DFT results

TiNiSn in F-43m, on the lattice of HfNiSn
functional: WC
calculated Eg^dir: 1.150 eV

antifluorite Rb2S in Fm-3m
functional: HSE06
calculated Eg^dir: 3.463 eV

K3As in P63/mmc
functional: HSE06@PBE
calculated Eg^dir: 0.806 eV

niningerite (MgS)
functional: HSE06@PBE
calculated Eg^dir: 4.957 eV

Al5BN6 in P3m1
functional: HSEsol
calculated Eg^dir: 5.525 eV

ZnSe in F-43m, on the lattice of ZnS
functional: PBE0@PBE
calculated Eg^dir: 3.853 eV
expt.: unstrained ZnSe (wurtzite, P63mc): band gap 2.8 eV (300 K, direct)

GaAl2As3 in I-4m2
functional: GW (G0W0@PBEsol)
calculated Eg^dir: 2.050 eV

ordered AlSe0.75S0.25 in P3m1, +3% biaxial strain in the (0001) plane
functional: PBE0@PBE
calculated Eg^dir: 3.012 eV

BeSO4 in I-4, +1% biaxial strain in the (001) plane
functional: PBEsol
calculated Eg^dir: 7.140 eV

In2AlN3 in I-4m2
functional: PBEsol
calculated Eg^dir: 0.478 eV

RbBiS2 in R-3m
functional: PBEsol
calculated Eg^dir: 1.680 eV

3C-GaP
functional: PBE0@PBE
calculated Eg^dir: 3.497 eV
expt.: smallest direct gap 2.9 eV (0 K)